Q: What does DFT-PBEsol give for Sr3In2Cu2O5Se2 (I4/mmm)?
A: The cell volume is 460.1 Å³ and the number of atoms in the cell is 28.

Q: What does DFT-PBEsol give for TlLa4Se3 (I4/mmm)?
A: The cell volume is 463.0 Å³ and the number of atoms in the cell is 16.

Task: estimate the DFT-r2SCAN result for MgAg2Sn (Fm-3m).
Answer: cell volume (Z = 4) 311.5 Å³ and volume per atom 19.47 Å³

Task: estimate the GAM result for CsGeBi (P63mc).
Answer: cell volume 261.9 Å³ and number of atoms in the cell 6